DFT results

1. HgZnSSe [Pmm2]: PBEsol cell volume V 94.71 Å³, number of formula units Z 1
2. Mo3SnS7Te [P3m1]: r2SCAN+D3(BJ) volume of the conventional unit cell (12 atoms) 237.9 Å³, volume per atom 19.82 Å³